Computed values

At the DFT-LDA level, Pd$_2$P [Fm$\bar{3}$m, cubic] shows a unit cell volume of 176.9 Å³ and a number of formula units Z of 4.
According to DFT (PBEsol), K$_2$LiScI$_5$Br [Cm, monoclinic] has a conventional cell volume of 700.4 Å³, a number of atoms in the cell of 20 and a volume per atom of 35.02 Å³.
According to EAM (force field), WPt$_3$Cu$_2$ [P4/mmm, tetragonal] (remark: doubtful: it relaxed to a cell whose proportions differ from the given one's by over 8%) has a cell volume V of 84.46 Å³ and a number of atoms in the cell of 6.
According to r2SCAN meta-GGA, Zr$_2$InN [R3m, rhombohedral] has a cell volume V (hexagonal axes) of 210.1 Å³ and a number of atoms in the cell of 12.
At the r2SCAN meta-GGA level, Cd$_3$HgSeS$_3$ [Amm2, orthorhombic] shows a unit cell volume of 423.4 Å³ and a number of formula units Z of 2.
At the vdW-DF2 level, PtSbS [P2$_1$3, cubic] shows a unit cell volume (12 atoms) of 281.9 Å³ and a volume per atom of 23.49 Å³.
At the r2SCAN meta-GGA level, Al$_7$P$_2$As$_2$Sb$_3$ [R3m, rhombohedral] shows a volume of the unit cell (hexagonal axes) of 1044 Å³ and a number of atoms in the cell of 42.
According to r2SCAN meta-GGA, Ti$_{12}$Ta$_6$Sn$_5$C$_{12}$Sb$_4$ [P$\bar{6}$2m, hexagonal] has a cell volume V of 575.6 Å³ and a number of atoms in the cell of 39.
At the r2SCAN meta-GGA level, Na$_2$CrSe$_3$ [C2/m, monoclinic] shows a cell volume V (24 atoms) of 524.4 Å³.
According to r2SCAN+rVV10, PrBr2Cl [P21/m] has a conventional cell volume (Z = 2) of 228.3 Å³.
At the vdW-DF3-opt2 level, AlPS$_3$Se [P1, triclinic] shows a unit cell volume (Z = 1) of 137.3 Å³.
At the r2SCAN meta-GGA level, In$_6$Sn$_5$ [C2/m, monoclinic] shows a volume of the unit cell of 607.2 Å³, a number of atoms in the cell of 22 and a volume per atom of 27.60 Å³.
At the DFT (PBEsol) level, BeZn3S4 [P-43m] shows a unit cell volume of 142.5 Å³ and a number of atoms in the cell of 8.
According to rigid-ion Morse (force field), tetragonal SrSnO3 [I4/mcm] has a unit cell volume of 267.6 Å³ and a number of formula units Z of 4.
According to DFT (PBEsol), zinc telluride [P6$_3$mc, hexagonal] has a cell volume V of 332.8 Å³ and a number of formula units Z of 6.
According to DFT (PBEsol), CoPdNi [I4mm, tetragonal] has a cell volume V of 71.41 Å³, a number of formula units Z of 2 and a volume per atom of 11.90 Å³.
According to vdW-DF2, titanium monoxide [P$\bar{6}$m2, hexagonal] has a volume of the unit cell of 20.74 Å³, a number of atoms in the cell of 2 and a volume per atom of 10.37 Å³.
At the r2SCAN meta-GGA level, AcPdCu$_4$ [Cmmm, orthorhombic] shows a conventional cell volume (Z = 2) of 199.1 Å³.
At the optB86b-vdW level, NbIn$_3$ [I4/mmm, tetragonal] shows a unit cell volume (8 atoms) of 166.4 Å³.
According to DFT (PBE), CsBa2PCl2 [P-6m2] has a conventional cell volume (6 atoms) of 228.9 Å³.
At the r2SCAN meta-GGA level, TaCo$_4$Ge$_4$ [P2$_1$/m, monoclinic] shows a volume of the conventional unit cell of 240.5 Å³ and a number of formula units Z of 2.
At the r2SCAN meta-GGA level, La$_3$BiO$_7$ [Cmcm, orthorhombic] shows a unit cell volume (44 atoms) of 703.6 Å³ and a volume per atom of 15.99 Å³.
According to DFT (PBE), nitratine (NaNO3) [R-3c] has a volume of the conventional unit cell (hexagonal axes) of 393.3 Å³ and a number of formula units Z of 6.
According to rVV10+U, YLuAl2O6 [#121] has a cell volume (20 atoms) of 205.5 Å³ and a volume per atom of 10.27 Å³.
At the vdW-DF-C09 level, NaBaAs [F-43m] shows a unit cell volume of 407.3 Å³ and a number of formula units Z of 4.
According to PET-OMAD-S (machine-learned potential), GeSi$_7$C$_8$ [P3m1, trigonal] has a unit cell volume of 168.6 Å³, a number of formula units Z of 1 and a volume per atom of 10.54 Å³.
At the r2SCAN meta-GGA level, InAlO [P2$_1$/c, monoclinic] shows a volume of the unit cell (72 atoms) of 1145 Å³ and a volume per atom of 15.90 Å³.
According to DFT (PBEsol), hafnium titanate [P321, trigonal] has a volume of the unit cell (12 atoms) of 310.6 Å³.
According to r2SCAN+D3(BJ), AlBP$_2$ [P3m1, trigonal] has a unit cell volume of 63.00 Å³, a number of atoms in the cell of 4 and a volume per atom of 15.75 Å³.
According to HSE12, Y$_2$O [Fddd, orthorhombic] has a unit cell volume of 482.1 Å³ and a number of atoms in the cell of 24.
At the r2SCAN meta-GGA level, ThCu$_4$Al$_8$ [I4/mmm, tetragonal] shows a cell volume of 401.2 Å³ and a number of formula units Z of 2.
According to DFT-LDA, GeSb$_2$S$_2$Te$_2$ [R3m, rhombohedral] has a unit cell volume (hexagonal axes) of 533.4 Å³ and a number of formula units Z of 3.